Calculated properties

crystal & symmetry & theory & volume of the unit cell (Z = 1) [Å³] & volume per atom [Å³] \\
\hline
S2 W1 & No. 187 & r2SCAN+rVV10 & 59.41 & 19.80 \\